V_Zn^{0} in spinel ZnIn2O4 [Fd-3m] (μ_Zn at the Zn-rich limit) was studied in r²SCAN, where its unrelaxed formation energy E_f equals 7.91 eV and its ΔM_tot equals 2 μB.

the YPt2(100)/ZnGa2Te4(100) interface was studied in r²SCAN+rVV10, where its smallest cross-interface atomic separation equals 2.46 Å and its interfacial dipole equals -1.08 eV.

Within HSE06, Ba2ZnNpS5 [Cmc2_1] is found to have a computed direct gap Eg^dir of 2.47 eV.

Within r²SCAN, Ta2Cr4Zn3N3 [C2/c] is found to have a formation energy per atom of -0.48 eV/atom.